Q: What does r²SCAN give for Ba2BiScO6 (Fm-3m, #225) (evaluated at temperature T = 300 K)?
A: The C_V/V is 2.36 MJ/(m³ K) and the cubic anharmonicity of the forces at classical thermal amplitudes as a percentage of the harmonic term is 15.

Q: What does r²SCAN give for Li4Sr3Si2N6 (C2/m, #12)?
A: The conduction-band Fröhlich electron–phonon coupling constant is 3.08, the stabilisation energy of the electron polaron is 153 meV, the valence-band Fröhlich constant is 3.24, the hole polaron stabilization energy is 156 meV, the m* (hole polaron) is 2.2 m₀ and the average energy of the polar longitudinal-optic modes is 47 meV.

Task: estimate the PBEsol result for MnRe3Ga4Si4 (I4mm, #107) (+3% [110] uniaxial strain, lateral dimensions fixed).
Answer: lowest zone-center optical phonon frequency (negative if imaginary) 97.92 cm⁻¹

Q: What does r²SCAN+rVV10 give for Ti0.51Al0.31Nb0.18Ox glass (remark: a learned potential made the glass)?
A: The clamped-ion relative permittivity is 4.61 and the static permittivity ε_s is 19.6.

Task: estimate the r²SCAN result for BGO (bismuth germanate).
Answer: ratio of bulk to shear moduli (K/G) 1.27, longitudinal elastic wave velocity (v_l) 4.08 km s⁻¹, transverse wave speed c_T 2.53 km s⁻¹, average speed of sound 2.79 km s⁻¹, Debye temp. 334 K and κ_ph,min 0.82 W m⁻¹ K⁻¹

Task: estimate the HSE06 result for BaMgAg (P-6m2, #187).
Answer: enthalpy of formation -0.15 eV per atom

Task: estimate the r²SCAN+rVV10 result for Rb2LaPuSe4 (P2/m, #10).
Answer: effective density of states for holes at room temperature 2.5e+20 cm⁻³, spacing between the uppermost valence band and the next one of like spin 0.00 eV and magnitude of the VBM offset between spin channels 1.14 eV

Task: estimate the MACE-MPA-0 (machine-learned potential) result for MgCdZn2Te4 (Amm2).
Answer: average volume per atom 32.7 Å³ per atom

Q: What does r²SCAN give for Ta2CrB2 (P4/mbm, #127)?
A: The absolute value of the nuclear quadrupole coupling constant of chromium is 2.77 MHz, the highest zero-field quadrupole resonance frequency of the Cr nuclei is 1.38 MHz, the B-site V_zz is 0.14 ×10²¹ V/m², the asymmetry parameter η of the B EFG tensor is 0.47, the absolute value of the nuclear quadrupole coupling constant of boron is 0.137 MHz and the highest zero-field quadrupole resonance frequency of the B nuclei is 0.071 MHz.

Q: What does r²SCAN+rVV10 give for orthorhombic SrCaGe (001)/tetragonal Sr4P2O (101)?
A: The work of separation is 1.10 J m⁻², the shortest interatomic distance across the interface is 2.24 Å and the interface dipole potential is 1.05 eV.

Q: What does r²SCAN give for the (110) surface of VMnGa5 (Cmmm)?
A: The E_vac − E_F is 4.40 eV.

Task: estimate the r²SCAN+rVV10 result for C18H10N2SSe (Pmn21, #31).
Answer: S-site V_zz -23.8 ×10²¹ V/m², asymmetry parameter η of the S EFG tensor 0.73, absolute value of the nuclear quadrupole coupling constant of sulfur 40.0 MHz and highest zero-field quadrupole resonance frequency of the S nuclei 21.7 MHz

Q: What does r²SCAN give for Fr2RbCmF6 (Fm-3m, #225)?
A: The electron effective mass for density of states calculations is 0.27 m₀, the N_c at room temperature is 3.5e+18 cm⁻³, the gap to the next-higher conduction band in the same spin channel is 1.95 eV, the absolute energy difference between the majority- and minority-spin conduction band edges is 0.10 eV, the effective mass of holes is 32 m₀ and the valence band DOS mass is 34 m₀.

Q: What does r²SCAN+rVV10 give for Ag2InBi2 (P21/m)?
A: The density of states at the Fermi level is 0.33 per eV per atom.

Task: estimate the r²SCAN result for ZnBeSi2N4 (I-4, #82).
Answer: conduction-band Fröhlich electron–phonon coupling constant 0.790, stabilisation energy of the electron polaron 89 meV, polaron-renormalized electron effective mass 0.51 m₀, valence-band Fröhlich constant 2.15 and hole polaron stabilization energy 246 meV

Task: estimate the r²SCAN result for B6C (R-3m, #166).
Answer: shear modulus 170 GPa, Young's modulus 406 GPa, transverse contraction ratio 0.19, volumetric mass density 2.36 g cm⁻³, incompressibility K 217 GPa and universal anisotropy 0.83

Q: What does r²SCAN give for Hf2Rh4Pt2B (I4/mmm, #139)?
A: The B 2p orbital occupancy per atom is 2.4 and the centroid of the occupied B 2p PDOS (E_F = 0) is -5.48 eV.

Task: estimate the HSE06 result for Eu2ZnGe2OS6 (P-421m, #113).
Answer: average volume per atom 23.0 Å³ per atom

Q: What does r²SCAN give for Nb2P4O15 (P21, #4)?
A: The average Nb Bader charge is 2.89 e, the average P Bader charge is 3.92 e and the average O Bader charge is -1.43 e.

Q: What does r²SCAN+rVV10 give for Sr2BiS4 (Pbam)?
A: The reflectivity at 450 nm is 20 %, the reflectivity at 550 nm is 17 %, the reflectivity at 633 nm is 12 % and the reflectivity at 650 nm is 13 %.

Q: What does r²SCAN give for Sr2Pt2Ga (C2/c)?
A: The N(E_F) including spin-orbit coupling is 0.21 per eV per atom.

Q: What does r²SCAN+rVV10 with HSE06 band edges give for F-43m GaP(100) on P4/nmm Bi2OS2(001)?
A: The band offset VBM(film) − VBM(substrate) is 0.213 eV and the band offset CBM(film) − CBM(substrate) is 1.49 eV.

Task: estimate the LDA result for cubic perovskite cesium magnesium chloride (Pm-3m, #221).
Answer: polycrystalline Poisson's ratio ν (Hill average) 0.249, longitudinal sound speed in the polycrystalline material 4.564 km s⁻¹, aggregate shear-wave velocity V_S 2.637 km s⁻¹ and θ_D from the mean sound velocity 301.6 K

Task: estimate the r²SCAN+U+rVV10 result for CsBiCo2Cl8 (R-3).
Answer: net magnetic moment μ 0.00 μB per atom

Task: estimate the r²SCAN result for Na2NpTaN4 (P2/m, #10).
Answer: net magnetic moment μ 0.00 μB per atom

Task: estimate the r²SCAN result for SrLa2 (P-3m1, #164).
Answer: unscreened Drude plasma energy 1.77 eV, minimum unscreened plasma energy over polarizations 1.67 eV, lowest plasmon excitation energy 6.02 eV, LSPR quality factor −ε′/ε″ (λ = 633 nm) 0.50, solar absorptance of an opaque sample 38 % and visible light transmittance of a 10 nm film 29 %

Q: What does r²SCAN give for Co3RuSb8 (P2/m)?
A: The calculated band gap E_g is 0.00 eV.

Task: estimate the r²SCAN result for KCaBe2(BO3)2F (P-31c) (at 300 K).
Answer: cubic anharmonicity of the forces at classical thermal amplitudes as a percentage of the harmonic term 13, percentage of the inverse lifetime of heat-carrying phonons due to four-phonon collisions 11 and coherence contribution to lattice thermal conductivity in percent 12

Task: estimate the r²SCAN with HSE06 band edges result for the Cu_Mg defect in Li2Mg2(SO4)3 (Pbcn, #60) (growth conditions giving the lowest defect formation energy).
Answer: formation energy (E_F = E_g/2) 0.58 eV

Q: What does r²SCAN give for InGa4Bi (P6/mmm)?
A: The dip position in the reflection spectrum is 460 nm and the reflectivity at the dip is 77 %.

Q: What does PET-OMAD-S (machine-learned potential) give for pyrite-type SnO2 (Pa-3)?
A: The longitudinal sound speed in the polycrystalline material is 6.710 km s⁻¹, the aggregate shear-wave velocity V_S is 3.673 km s⁻¹ and the θ_D from the mean sound velocity is 546.3 K.
Measurements on SnO2 (cassiterite, P42/mnm) find a longitudinal speed of sound of 6.95 km/s. Measurements on SnO2 (rutile, P42/mnm) find a transverse speed of sound of 3.84 km/s and a Debye temperature of 563 K.

Task: estimate the Boltzmann equation in r²SCAN result for rutile hafnium oxide (temperature: 300).
Answer: mean κ_lat at room temperature obtained by solving the phonon Boltzmann equation with r2SCAN force constants 26.46 W m⁻¹ K⁻¹, κ_lat along the lowest-conductivity axis (T = 300 K, r²SCAN) 22.4 W m⁻¹ K⁻¹, κ_L,max/κ_L,min at room temperature (r2SCAN, BTE) 1.54, mean ratio of phonon line width to phonon frequency at room temperature (DFT-BTE, r2SCAN) 1.43 % and relative coherence contribution to the lattice thermal conductivity at room temperature (BTE, r2SCAN) 0.80 %
In the lab, HfO2 (monoclinic, P21/c) shows a thermal conductivity of 1.14 W/(m K).